First-principles data

InZnAgTe3 (Cm, #8), V_In center by HSE06 (remark: further charges may be stable) => charge-state transition level (1-/2-) referenced to the VBM 0.38 eV, charge-state transition level (1-/2-) under the CBM 0.64 eV
ordered Ba0.75Sr0.25O (Cmmm, #65), H_i center by DD-RSH-CAM => charge-state transition level (1+/1-) referenced to the VBM 3.78 eV, charge-state transition level (1+/1-) under the CBM 0.94 eV
α-quartz SiO2 (P3221), C on O's site next to Zr on Si's site by HSE06 (remark: C_O–Zr_Si(-1) has rearranged away from the named sites) => charge-state transition level (0/1-) referenced to the VBM 4.06 eV, charge-state transition level (0/1-) under the CBM 3.72 eV
BiIr2Ti2As (Pm, #6), Se_As center, site 1b at 0.62 0.5 0.39 by r²SCAN with HSE06 band edges (remark: further charges may be stable) => charge-state transition level (1+/0) referenced to the VBM 1.08 eV, charge-state transition level (1+/0) under the CBM 0.16 eV
MgHg2Se3 (Imm2), Hg on Se's site, site 4d at 0 0.16 0.25 by HSE06 => charge-state transition level (2+/1+) referenced to the VBM 0.95 eV, charge-state transition level (2+/1+) under the CBM 0.02 eV, charge-state transition level (1+/0) referenced to the VBM 0.97 eV, charge-state transition level (1+/0) under the CBM 0.00 eV
SnAl4Se7 (Pc, #7), Sb_Sn center by r²SCAN+rVV10 with HSE06 band edges (remark: further charges may be stable) => charge-state transition level (1+/1-) referenced to the VBM 1.91 eV, charge-state transition level (1+/1-) under the CBM 1.30 eV, charge-state transition level (1-/3-) referenced to the VBM 2.72 eV, charge-state transition level (1-/3-) under the CBM 0.49 eV
NaKS (Pnma, #62), F_S center by r²SCAN with HSE06 band edges => charge-state transition level (1+/0) referenced to the VBM 2.89 eV, charge-state transition level (1+/0) under the CBM 0.72 eV
X2-Y2SiO5 (C2/c), As on Si's site by r²SCAN with HSE06 band edges => charge-state transition level (1+/1-) referenced to the VBM 4.05 eV, charge-state transition level (1+/1-) under the CBM 2.46 eV, charge-state transition level (1-/3-) referenced to the VBM 5.26 eV, charge-state transition level (1-/3-) under the CBM 1.25 eV
ordered Cd0.2Zn0.8Se0.8S0.2 (Imm2, #44), V_Cd center by DD-RSH-CAM (remark: further charges may be stable) => charge-state transition level (2+/0) referenced to the VBM 0.75 eV, charge-state transition level (2+/0) under the CBM 2.16 eV, charge-state transition level (0/2-) referenced to the VBM 1.12 eV, charge-state transition level (0/2-) under the CBM 1.79 eV
calcite-type indium(III) borate, Mg_In center by r²SCAN with HSE06 band edges (remark: further charges may be stable) => charge-state transition level (0/1-) referenced to the VBM 1.23 eV, charge-state transition level (0/1-) under the CBM 3.48 eV
SnHg2Rb2Te4 (C2/m, #12), Nd_Hg center by r²SCAN+rVV10 with HSE06 band edges (remark: 4f levels left out) => charge-state transition level (1+/0) referenced to the VBM 0.74 eV, charge-state transition level (1+/0) under the CBM 0.00 eV
ordered GaSb0.75As0.25 (I-42m, #121), As_Ga center by r²SCAN+rVV10 with HSE06 band edges (remark: further charges may be stable) => charge-state transition level (2+/1+) referenced to the VBM 0.04 eV, charge-state transition level (2+/1+) under the CBM 0.83 eV, charge-state transition level (1+/0) referenced to the VBM 0.41 eV, charge-state transition level (1+/0) under the CBM 0.47 eV
monoclinic HfO2 (P21/c), N on O's site next to interstitial H by HSE06 => charge-state transition level (2+/0) referenced to the VBM 1.58 eV, charge-state transition level (2+/0) under the CBM 4.11 eV, charge-state transition level (0/2-) referenced to the VBM 4.58 eV, charge-state transition level (0/2-) under the CBM 1.11 eV
ZnSO4 (Pnma), interstitial Zn by r²SCAN with HSE06 band edges (remark: further charges may be stable; By its imaginary polar vibration the perfect crystal would distort at 0 K, and these numbers are for the undistorted form) => charge-state transition level (2+/0) referenced to the VBM 4.99 eV, charge-state transition level (2+/0) under the CBM 1.24 eV
In2Ca3As4 (Pnnm, #58), As_In center by r²SCAN+rVV10 with HSE06 band edges (remark: further charges may be stable) => charge-state transition level (1+/0) referenced to the VBM 0.05 eV, charge-state transition level (1+/0) under the CBM 0.82 eV, charge-state transition level (0/2-) referenced to the VBM 0.86 eV, charge-state transition level (0/2-) under the CBM 0.01 eV
TaCu2AgSe4 (P-42m, #111), Cu_Ta center by HSE06 (remark: further charges may be stable) => charge-state transition level (0/1-) referenced to the VBM 0.54 eV, charge-state transition level (0/1-) under the CBM 1.77 eV, charge-state transition level (1-/2-) referenced to the VBM 1.62 eV, charge-state transition level (1-/2-) under the CBM 0.70 eV, charge-state transition level (2-/3-) referenced to the VBM 2.26 eV, charge-state transition level (2-/3-) under the CBM 0.05 eV
Pd(IO3)2 (Pbca), interstitial O by HSE06 => charge-state transition level (1+/0) referenced to the VBM 0.50 eV, charge-state transition level (1+/0) under the CBM 2.35 eV, charge-state transition level (0/2-) referenced to the VBM 1.96 eV, charge-state transition level (0/2-) under the CBM 0.89 eV
titanite (calcium titanosilicate) (C2/c, #15), F_O center, site 4e at 0 0.07 0.25 by r²SCAN with HSE06 band edges (remark: further charges may be stable; Its formation energy is below zero at every Fermi level, so either the crystal takes up this defect in bulk, or a competing phase that would limit it isn't listed) => charge-state transition level (1+/0) referenced to the VBM 3.88 eV, charge-state transition level (1+/0) under the CBM 0.81 eV
ScPSe3S (P-1, #2), V_Sc center by r²SCAN+rVV10 with HSE06 band edges => charge-state transition level (2+/1+) referenced to the VBM 0.14 eV, charge-state transition level (2+/1+) under the CBM 1.86 eV, charge-state transition level (1+/0) referenced to the VBM 0.76 eV, charge-state transition level (1+/0) under the CBM 1.24 eV, charge-state transition level (0/1-) referenced to the VBM 0.82 eV, charge-state transition level (0/1-) under the CBM 1.18 eV
WMoTe2Se2 (P-6m2), Nb on W's site by HSE06 => charge-state transition level (0/1-) referenced to the VBM 0.07 eV, charge-state transition level (0/1-) under the CBM 0.98 eV
In2Ti2O7 (C2/m), Sn on In's site by r²SCAN with HSE06 band edges (remark: further charges may be stable) => charge-state transition level (1+/1-) referenced to the VBM 4.03 eV, charge-state transition level (1+/1-) under the CBM 0.84 eV
baddeleyite-type tantalum oxide nitride, V_O center by r²SCAN with HSE06 band edges (remark: further charges may be stable) => charge-state transition level (2+/1+) referenced to the VBM 2.23 eV, charge-state transition level (2+/1+) under the CBM 0.90 eV, charge-state transition level (1+/0) referenced to the VBM 2.62 eV, charge-state transition level (1+/0) under the CBM 0.51 eV
BeCN2 (I-4m2, #119), N_i center by HSE06 => charge-state transition level (2-/3-) referenced to the VBM 3.95 eV, charge-state transition level (2-/3-) under the CBM 1.06 eV
4H-carborundum (P63mc, #186), Si_C-Sc_Si complex by r2SCAN => charge-state transition level (3+/1+) referenced to the VBM 0.51 eV, charge-state transition level (1+/0) referenced to the VBM 0.43 eV, charge-state transition level (0/1-) referenced to the VBM 1.08 eV
NbCuS3 (Pnma, #62), N_S center, site 4c at 0.28 0.25 0.4 by HSE06 (remark: further charges may be stable) => charge-state transition level (1+/1-) referenced to the VBM 0.17 eV, charge-state transition level (1+/1-) under the CBM 0.84 eV
cinnabar-type mercury(II) selenide (P3221, #154), As_Se center by HSE06 => charge-state transition level (1+/1-) referenced to the VBM 0.62 eV, charge-state transition level (1+/1-) under the CBM 0.80 eV
VZn2N3 (Cmc21, #36), Al_Zn center by HSE06 (remark: further charges may be stable) => charge-state transition level (1+/0) referenced to the VBM 2.23 eV, charge-state transition level (1+/0) under the CBM 0.12 eV
sapphire (aluminium oxide), Mg_Al-C_Al complex by HSE06 => charge-state transition level (0/1-) referenced to the VBM 5.20 eV, charge-state transition level (0/1-) under the CBM 2.90 eV, charge-state transition level (1-/2-) referenced to the VBM 5.45 eV, charge-state transition level (1-/2-) under the CBM 2.66 eV
CuY3GeSe7 (P63, #173), Y_Ge center by r²SCAN with HSE06 band edges (remark: further charges may be stable) => charge-state transition level (0/1-) referenced to the VBM 0.29 eV, charge-state transition level (0/1-) under the CBM 1.77 eV
Mo4Y2O15 (P21/c, #14), O_i center by r²SCAN with HSE06 band edges => charge-state transition level (2+/0) referenced to the VBM 1.43 eV, charge-state transition level (2+/0) under the CBM 3.37 eV, charge-state transition level (1-/2-) referenced to the VBM 3.34 eV, charge-state transition level (1-/2-) under the CBM 1.46 eV
Ag2BeGeS4 (I-4), Ge on Be's site by DD-RSH-CAM (remark: further charges may be stable) => charge-state transition level (2+/0) referenced to the VBM 1.72 eV, charge-state transition level (2+/0) under the CBM 1.42 eV, charge-state transition level (0/2-) referenced to the VBM 3.06 eV, charge-state transition level (0/2-) under the CBM 0.09 eV
strontium gallate (P21/c, #14), Mn_Ga center, site 4e at 0.22 0.56 0.37 by HSE06 => charge-state transition level (2+/1+) referenced to the VBM 1.15 eV, charge-state transition level (2+/1+) under the CBM 3.78 eV, charge-state transition level (1+/0) referenced to the VBM 2.04 eV, charge-state transition level (1+/0) under the CBM 2.90 eV, charge-state transition level (0/1-) referenced to the VBM 3.38 eV, charge-state transition level (0/1-) under the CBM 1.55 eV